Computed values

1. HfNi2P2 (P-3m1): r2SCAN mean net atomic charge of Hf from Bader analysis 1.81 e, mean net atomic charge of Ni from Bader analysis 0.11 e, mean net atomic charge of P from Bader analysis -1.02 e
2. C2H6KNO4S2 (P21/c): r2SCAN+rVV10 shifted to the HSE06 gap direct absorption onset at α = 1 μm⁻¹ 7.79 eV, calculated E_onset − Eg 0.55 eV, direct absorption onset at α = 10 μm⁻¹ 8.46 eV, direct absorption coefficient at 589 nm 0.00 per μm, theoretical maximum power conversion efficiency of a 0.5 μm thick solar cell from direct absorption 0.0 %
3. monoclinic YTa6C3S6 (C2/m, #12): r2SCAN volume 17 Å³ per atom
4. monoclinic Mo2Ni3Pt4 (C2/m, #12): r2SCAN ε″ (interband, 3 eV) 24, ε″ (interband, 5 eV) 7.8
5. rhombohedral Mg3HfNi8 (R3m, #160): r2SCAN mean net atomic charge of Mg from Bader analysis 1.58 e, mean net atomic charge of Hf from Bader analysis 1.50 e, mean net atomic charge of Ni from Bader analysis -0.78 e
6. cubic Cu7Sn (Fm-3m, #225): PBEsol D(E) averaged from about 0.2 eV below to about 0.2 eV above EF 0.304 states/eV per atom
7. rock-salt LaTe (Fm-3m): optB86b-vdW lattice parameter a 6.439 Å; vs measured: a = 6.41 Å (rock-salt)
8. 1L-arsenene/Cu(110): r2SCAN+rVV10 ideal work of separation (unrelaxed) 1.193 J/m2, out-of-plane spacing between the 2D layer and the electrode 2.177 Å, WF of the contact 4.492 eV, E_vac(with sheet) − E_vac(without sheet) -0.250 eV
9. triclinic GaPSeS3 (P1, #1), V_S, site 1a: 0.36 0.86 0.26: HSE06 (2+/+) thermodynamic transition level above the valence band edge 0.61 eV, (2+/+) thermodynamic transition level below the conduction band edge 2.52 eV, (+/0) thermodynamic transition level above the valence band edge 0.64 eV, (+/0) thermodynamic transition level below the conduction band edge 2.50 eV, (0/−) thermodynamic transition level above the valence band edge 2.31 eV, (0/−) thermodynamic transition level below the conduction band edge 0.82 eV
10. cubic Ba2Sr6RhPt (Fm-3m, #225): r2SCAN number of electrons per f.u. not assigned to any atom 0.53
11. γ-Nb4N3 (I4/mmm), (100) surface: r2SCAN surface energy per unit area 1.8 J/m2
12. tetragonal ZrTaW2Ge2 (P4mm, #99), at the lattice parameters of ZrTaV2Ge2: PBEsol wavenumber of the lowest-lying optical phonon at the Brillouin zone centre (negative if imaginary) 99.72 1/cm
13. BiAl0.75Sc0.25O3–CaTiO3 heterointerface (substrate: BiAl0.75Sc0.25O3(001)): a dielectric-dependent hybrid+SOC valence band offset ΔEv (positive if lower in CaTiO3) 0.969 eV, calculated Eg(BiAl0.75Sc0.25O3) 3.084 eV, calculated Eg(CaTiO3) 3.901 eV
14. tetragonal ZnIn2GeAs4 (I-42m, #121): r2SCAN Poisson's ratio (Hill) 0.269, longitudinal wave speed cL in a polycrystal 4.485 km s⁻¹, polycrystalline shear wave velocity 2.522 km s⁻¹, θD from the mean sound velocity 284.4 K
15. trigonal CsFe(SO4)2 (P-3, #147): r2SCAN+U principal component of the electric field gradient at the sulfur site -2.85 ×10²¹ V/m², ηQ(S) 0.00, absolute value of the nuclear quadrupole coupling constant of sulfur 4.79 MHz, highest ν_NQR(S) 2.39 MHz
16. amorphous Pb0.42Ge0.25Bi0.21Nb0.12O1.54: r2SCAN+rVV10 (remark: a learned potential made the glass) glass-limit thermal conductivity at room temperature from Cahill's formula 0.46 W m-1 K-1, high-temperature minimum thermal conductivity (Cahill model) 0.47 W m-1 K-1, P-wave velocity VP 2.74 km s⁻¹, shear-wave velocity VS 1.45 km s⁻¹
17. tetragonal Zr2NbCu (P4/mmm, #123): r2SCAN optical reflectivity R at 450 nm 53 %, optical reflectivity R at 550 nm 55 %, optical reflectivity R at 633 nm 60 %, optical reflectivity R at 650 nm 61 %
18. cubic Fr2KPuBr6 (Fm-3m, #225): r2SCAN+rVV10 effective mass of electrons 41.00 m₀
19. orthorhombic NbRhS4 (Pmn21, #31): r2SCAN+rVV10 bulk modulus B0 47 GPa
20. hexagonal TiCrC2 (P63/mmc, #194), Si_C, 1-in-16 replacement: r2SCAN+rVV10 D(E) averaged from about 0.4 eV below to about 0.4 eV above EF 0.327 states/eV per atom
21. trigonal La5Au2Bi3Sb2(01-14) surface (P-3m1, #164): RPBE (remark: on (01−14), next to Au and La) dissociative adsorption barrier of gas-phase H2 (RPBE) 0.18 eV, ETS for H2 dissociation in RPBE 0.18 eV, RPBE dissociative adsorption energy of H2 (adjacent fragments) -0.09 eV
22. orthorhombic NbV5Fe6 (Cmmm, #65): r2SCAN μ_Nb -0.39 μB
23. tetragonal SrAgPtSi2 (I-4m2, #119): r2SCAN+SOC D(E) averaged from about 0.2 eV below to about 0.2 eV above EF 0.436 states/eV per atom
24. trigonal Cs2UAsSe6 (P-3m1, #164): r2SCAN+rVV10 net magnetization 0.0 μB per atom